{"formula": "La2RuN3", "sg": "Immm, #71", "xc": "r2SCAN meta-GGA", "B_0 [GPa]": 159}
{"formula": "K4CdBi2(11-20) surface", "sg": "R-3m, #166", "case": "slab thickness = 12.2 Å", "xc": "r2SCAN meta-GGA", "E_surf [J/m^2]": 0.25}
{"formula": "Hf3TaGa2", "sg": "Fmm2, #42", "xc": "r2SCAN meta-GGA", "calculated density [g/cm3]": 12.64, "energy relative to competing phases [meV atom⁻¹]": 19, "cohesive energy [eV atom⁻¹]": 5.89, "DOS at E_F [per eV per atom]": 0.63}
{"formula": "Fm-3m Au(111)/P63/mmc WSe2(0001) interface", "xc": "r²SCAN+rVV10", "closest atomic contact across the interface [Å]": 2.96, "potential step due to the interface dipole [eV]": 0.870}
{"formula": "WO3", "sg": "P21/c", "xc": "HSE06@PBE", "calculated E_g^dir [eV]": 3.110, "observed": "WO3 (monoclinic I (γ-WO3), P21/c): band gap 2.79 eV (powder, sheet-like crystals, mainly {002} facets)"}
{"formula": "CsRbAg2ZrTe4", "sg": "P2, #3", "case": "Bi_Te (site 1 of 2), 1-in-16 replacement", "xc": "DFT (PBEsol)", "ΔE_sub [eV]": 1.89}
{"formula": "FePtAl2", "sg": "Fm-3m, #225", "xc": "r2SCAN meta-GGA", "Fe 3d partial density of states at the Fermi level per eV per Fe atom": 0.78, "Pt 5d partial density of states at the Fermi level per eV per Pt atom": 0.11, "Al 3p partial density of states at the Fermi level per eV per Al atom": 0.13}
{"formula": "C12H12Br6N6Re", "sg": "P-1, #2", "xc": "r²SCAN+rVV10", "⟨q_Bader⟩(Re) [e]": 1.51, "⟨q_Bader⟩(C) [e]": 0.14, "⟨q_Bader⟩(N) [e]": -0.52, "⟨q_Bader⟩(H) [e]": 0.25, "⟨q_Bader⟩(Br) [e]": -0.52}